Compound, Symmetry, Functional, Result
tetragonal HfTaMn, I4mm, r2SCAN, Fermi-level DOS projected onto Hf 5d orbitals (per eV per Hf atom) 0.62; Fermi-level DOS projected onto Ta 5d orbitals (per eV per Ta atom) 0.64; Fermi-level DOS projected onto Mn 3d orbitals (per eV per Mn atom) 0.76
tetragonal Mg2Ir5SiB2, P4/mbm, r2SCAN, principal EFG component Vzz at the Mg site 0.91 ×10²¹ V/m²; magnesium electric field gradient (EFG) asymmetry parameter 0.23; Mg quadrupolar coupling magnitude 4.39 MHz; max. NQR freq. (Mg) 1.30 MHz; principal EFG component Vzz at the Si site 3.17 ×10²¹ V/m²; silicon electric field gradient (EFG) asymmetry parameter 0.00
cubic ytterbium dodecaboride, Fm-3m, r2SCAN+rVV10, rigidity modulus 205 GPa; E-modulus 468 GPa
orthorhombic CuScZrSe4, Imma, HSE06 with spin–orbit coupling, undoped Seebeck coefficient α at room temperature (scattering rate ∝ DOS) -386 uV/K; undoped Seebeck coefficient α at 600 K (scattering rate ∝ DOS) -221 uV/K; undoped Seebeck coefficient α at 900 K (scattering rate ∝ DOS) -150 uV/K